Calculated properties

NaGdPd2F8 (I422) by DFT (r2SCAN) -> nearest neighbours (Pd–F) 1.99 Å, nearest neighbours (Gd–F) 2.32 Å, nearest neighbours (Na–F) 2.42 Å
ordered K0.5Na1.5USe3 (C2/m) by r2SCAN+rVV10 -> nearest neighbours (U–Se) 2.69 Å, nearest neighbours (Na–Se) 2.91 Å, nearest neighbours (K–Se) 3.16 Å
ordered VI0.5Cl2.5 (P1) by r2SCAN+U+rVV10 -> nearest neighbours (V–Cl) 2.35 Å, nearest neighbours (V–I) 2.70 Å
Sr2AgIn2 intermetallic (C2/m) by DFT (r2SCAN) -> nearest neighbours (Ag–In) 2.84 Å, nearest neighbours (Sr–In) 3.40 Å, nearest neighbours (Sr–Ag) 3.42 Å
Tl2Ac2ZrSe6 (C2/m) by r2SCAN+rVV10 -> nearest neighbours (Zr–Se) 2.73 Å, nearest neighbours (Ac–Se) 3.08 Å, nearest neighbours (Tl–Se) 3.21 Å
Pt3CuZn2 intermetallic (P4/mmm) by DFT (r2SCAN) -> nearest neighbours (Pt–Cu) 2.63 Å, nearest neighbours (Pt–Zn) 2.64 Å
aluminum chromium tungsten oxide AlCrW2O8 (P2/c) by r2SCAN+U -> nearest neighbours (W–O) 1.86 Å, nearest neighbours (Al–O) 1.88 Å, nearest neighbours (Cr–O) 1.96 Å
potassium neptunium hafnium selenide K2Np2HfSe6 (C2/m) by r2SCAN+rVV10 -> nearest neighbours (Hf–Se) 2.70 Å, nearest neighbours (Np–Se) 2.92 Å, nearest neighbours (K–Se) 3.26 Å